Crystal; Symmetry; System; Functional; Remark; Result
ZrVGe; I4/mmm; -; r²SCAN+rVV10; -; B_0 137 GPa
LiRuO3 (100) surface; Pnma; 10.3 Å thick layer; HSEsol; doubtful: it includes the strain energy of another functional's geometry; γ_surf 0.7 J m⁻²
CsBi5S8; C2/m; -; r²SCAN+rVV10; -; "B/G 2.23; P-wave velocity V_P 3.07 km/s; sound velocity v_T (shear mode) 1.63 km/s; Debye velocity 1.82 km/s; T_Debye 177 K; κ_L,min 0.38 W m⁻¹ K⁻¹"
Ti2FeCu; Fm-3m; -; r2SCAN meta-GGA; -; "mean Bader effective charge Q_B of Ti 1.24 e; mean Bader effective charge Q_B of Fe -1.32 e; mean Bader effective charge Q_B of Cu -1.16 e"
ordered V2In0.5Ga0.5; C2/m; -; DFT (PBEsol); -; B_0 158 GPa
Y2ScZn2; P4/mbm; -; r2SCAN meta-GGA; -; "Néel point 57 K; mean-field ordering temperature 102 K; θ_CW 40 K; bandwidth of spin-wave excitations 194 meV; fastest spin-wave speed 29 km/s; lowest magnon velocity 21 km/s"
CaGe3; I4/mmm; -; r2SCAN meta-GGA; -; average energy of a set of vacancies 0.51 eV
Sc2Pt5Ga; Pbam; -; r2SCAN meta-GGA; -; "CIE 1976 lightness 82; a* coordinate in CIELAB color space -2; CIELAB b* 1; CIELAB chroma C* 2"
4H-AlN; -; Be incorporated on the Al sublattice (BeAl), Wyckoff position 2b at (1/3, 2/3, 0.25); r²SCAN with HSE06 band edges; further charges may be stable; "ZPL (e⁻ capture at q = 0) 3.86 eV; d_FC (electron capture, initial charge state 0) 1.14 eV; mean phonon energy ħω for electron capture at q = 0 66 meV; lower bound on the HR factor for electron capture at charge 0 17.1; classical electron capture barrier ΔE_b (initial charge 0) 1.64 eV; emission peak energy for radiative electron capture in charge state 0 2.73 eV"
Ba2CdTeO6; R-3; +3.6% (0001) biaxial strain; DFT (PBEsol); -; "softest optical mode frequency at q = 0 (negative if unstable) 92.25 cm⁻¹; mean electronic dielectric constant ε_∞ 4.903; orientationally averaged refractive index in the long-wavelength limit 2.214"
wurtzite GaN; P63mc; Mg on Ga's site next to O on N's site; r2SCAN meta-GGA; -; "lowest energy found at a separation of 3.23 Å relative to the nearest-neighbor pair (charge state 0) 0.53 eV; lowest energy found at a separation of 3.73 Å relative to the nearest-neighbor pair (charge state 0) 0.58 eV; lowest energy found at a separation of 3.74 Å relative to the nearest-neighbor pair (charge state 0) 0.58 eV; lowest energy found at a separation of 4.54 Å relative to the nearest-neighbor pair (charge state 0) 0.59 eV"
Ag2InSn; P4/mmm; -; r2SCAN meta-GGA; -; "per-atom electron population of the occupied Sn(5s) states 1.6; mean energy of the filled tin 5s states measured from the Fermi level -7.11 eV; per-atom electron population of the occupied Sn(5p) states 2.8; mean energy of the filled tin 5p states measured from the Fermi level -3.48 eV"
ordered In0.75Al0.25P; P-43m; interstitial H atom (H_i); HSE06 hybrid DFT; -; "trap level E_t − E_v (+/−) 1.36 eV; trap depth E_c − E_t (+/−) 0.64 eV"
Rb2Mn(SO4)2·6H2O (10-2) surface; P21/c; H termination above H and H, from the bulk band edges; r²SCAN+U; -; surface IP 5.1 eV
Ba3CaU2S9; P-3m1; -; r²SCAN+rVV10; -; "V_zz at the Ca nucleus -0.142 ×10²¹ V/m²; η of the EFG at Ca 0.00; Ca NQCC (absolute value) 0.140 MHz; maximum calcium nuclear quadrupole resonance (NQR) frequency 0.030 MHz"
Ba2ReO5; Pnma; -; r2SCAN meta-GGA; -; average spin moment m_s per Re site including the moments it induces 0.70 Bohr magnetons